{"formula": "Mo3 Ta1", "sg": "P4/mmm", "xc": "DFT-PBEsol", "entropy (298.15 K) [J/(mol K)]": 117.80}
{"formula": "α-NbPd3", "xc": "DFT-PBEsol", "entropy (298.15 K) [J/(mol K)]": 135.92}
{"formula": "AlB2-type VB2", "measured": "standard entropy 30.12 J/(mol K) (298.15 K)", "xc": "PET-OMAD-S (machine-learned potential)", "entropy (298.15 K) [J/(mol K)]": 31.77}
{"formula": "cristobalite-type BPO4", "sg": "I-4", "xc": "PET-OMAD-S (machine-learned potential)", "entropy (298.15 K) [J/(mol K)]": 64.80}
{"formula": "Cd1 Mg1 S2", "sg": "P3m1", "xc": "PET-OMAD-S (machine-learned potential)", "entropy (298.15 K) [J/(mol K)]": 126.88}
{"formula": "WC-type TaC", "sg": "P-6m2", "measured": "TaC (Fm-3m): standard entropy 10.1 cal/(mol K) (S(298.15 K) - S(0 K))", "xc": "DFT-PBEsol", "entropy (298.15 K) [J/(mol K)]": 45.60}
{"formula": "w-BAs", "measured": "BAs (F-43m): standard entropy 31.5 J/(mol K) (298 K)", "xc": "DFT-PBEsol", "entropy (298.15 K) [J/(mol K)]": 31.74}
{"formula": "GaF3", "sg": "R-3c", "measured": "standard entropy 96 J/(mol K) (298.15 K), refractive index 1.457 (at 589 nm, only one index listed)", "xc": "DFT-PBEsol", "entropy (298.15 K) [J/(mol K)]": 86.92, "static refractive index n(0) averaged over directions": 1.531, "n_e − n_o": 0.010}
{"formula": "2H-AgCoO2", "sg": "P6_3/mmc", "xc": "DFT-PBEsol", "entropy (298.15 K) [J/(mol K)]": 74.16}
{"formula": "wurtzite AlN", "sg": "P63mc", "measured": "standard entropy 20 J/(mol K) (wurtzite, 298 K)", "xc": "DFT (LDA)", "entropy (298.15 K) [J/(mol K)]": 20.30}
{"formula": "Mo1 Ni1 Ru2", "sg": "P-6m2", "xc": "DFT-PBEsol", "entropy (298.15 K) [J/(mol K)]": 131.12}
{"formula": "C2 N1 Ta1 Ti2", "sg": "P-3m1", "xc": "PET-OMAD-S (machine-learned potential)", "entropy (298.15 K) [J/(mol K)]": 96.00}